Simulation summary

* akimotoite (MgSiO3): PBEsol unit-cell volume (hexagonal axes, 30 atoms) 265.1 Å³
* CaMgPd2Si2 (space group P-3m1): GAM unit-cell volume 107.6 Å³, number of formula units Z 1
* Cu4LiNaK2Se4 (space group No. 12): MACE-MPA-0 (machine-learned potential) unit-cell volume 526.4 Å³, number of formula units Z 2, volume per atom 21.93 Å³
* IrGe (space group No. 198): PBEsol unit-cell volume 115.0 Å³, number of atoms in the cell 8, volume per atom 14.38 Å³
* MgHgS2 (space group Cm): r²SCAN unit-cell volume 387.8 Å³, number of formula units Z 4
* AgCsO (space group No. 139): r²SCAN unit-cell volume (24 atoms) 651.8 Å³
* Ru2Rh (space group Cmcm): r²SCAN unit-cell volume (Z = 4) 163.3 Å³
* YSbSe (space group No. 139): PBEsol unit-cell volume 295.2 Å³, number of formula units Z 4
* CuCsTeSe2 (space group No. 15): r2SCAN+rVV10 unit-cell volume (Z = 4) 613.4 Å³, volume per atom 30.67 Å³
* CaPb2NP (space group No. 123): r²SCAN unit-cell volume (Z = 1) 115.2 Å³
* Sc2Ba3P4 (space group No. 62): r²SCAN unit-cell volume 1110 Å³, number of atoms in the cell 36, volume per atom 30.84 Å³
* Sr2Bi2O7 (space group C2/m): SCAN+rVV10 unit-cell volume (Z = 2) 424.0 Å³, volume per atom 19.27 Å³
* Zr2PdSi2 (space group C2/m): r²SCAN unit-cell volume 341.7 Å³, number of formula units Z 4, volume per atom 17.08 Å³
* Bi4Mn2CaBa (space group No. 99): SevenNet-l3i5 (machine-learned potential) (remark: not the ground state) unit-cell volume 240.1 Å³, number of atoms in the cell 8, volume per atom 30.01 Å³
* α-Bi2Rh: r2SCAN+rVV10 unit-cell volume 292.8 Å³, number of atoms in the cell 12
* 2H-ZnSe: PBEsol unit-cell volume (4 atoms) 89.31 Å³, volume per atom 22.33 Å³
* HgCd3S4 (space group No. 156): r²SCAN unit-cell volume 204.5 Å³, number of formula units Z 1
* ScClIBr (space group No. 5): r2SCAN+D3(BJ) unit-cell volume 525.7 Å³, number of formula units Z 4
* GaBa2Ge (space group No. 38): r²SCAN unit-cell volume (Z = 2) 274.5 Å³, volume per atom 34.31 Å³
* PdRuSc2 (space group No. 123): HSE06 unit-cell volume (4 atoms) 67.99 Å³
* SnGeSSe (space group No. 59): BEEF-vdW (remark: doubtful: it relaxed to a cell whose proportions differ from the given one's by over 8%) unit-cell volume 210.6 Å³, number of formula units Z 2, volume per atom 26.33 Å³
* AlInZn3O6 (space group No. 160): PET-OMat-S (machine-learned potential) unit-cell volume (hexagonal axes, Z = 3) 408.7 Å³
* Al3Au5CuZr3 (space group No. 44): HSE06 unit-cell volume (Z = 2) 419.6 Å³, volume per atom 17.48 Å³
* MoGa2O6 (space group No. 136): r2SCAN+U unit-cell volume 185.8 Å³, number of atoms in the cell 18